First-principles data

Q: What does r2SCAN give for SnGa4ZnBeGeP8 (space group P-42m)?
A: The conventional cell volume (Z = 1) is 321.0 Å³.

Q: What does PET-OMAD-S (machine-learned potential) give for In3P2As (space group P3m1)?
A: The cell volume V (6 atoms) is 158.0 Å³ and the volume per atom is 26.33 Å³.

Q: What does LDA give for NiHf3Si4 (space group Pm)?
A: The cell volume V is 123.1 Å³, the number of formula units Z is 1 and the volume per atom is 15.39 Å³.

Task: estimate the rVV10 result for CaHf2Pt2 (space group I4/mmm).
Answer: cell volume V (Z = 2) 234.5 Å³